DFT results

Calculations on HfTa(PO4)3 [R3c] (at 300 K) with r²SCAN yield an isochoric volumetric heat capacity of 1.82 MJ/(m³ K). Calculations on V4SrFr2O12 [P4/mmm, tetragonal] (at T = 300 K) with r2SCAN+U yield an isochoric volumetric heat capacity of 1.68 MJ/(m³ K).